Calculated properties

## FeScAlCrTe6 (space group Cm)
r2SCAN+rVV10 results
volume of the unit cell: 605.0 Å³
number of formula units Z: 2
volume per atom: 30.25 Å³

## orthorhombic-I HfO2
MACE-MPA-0 (machine-learned potential) results
conventional cell volume (24 atoms): 281.8 Å³
volume per atom: 11.74 Å³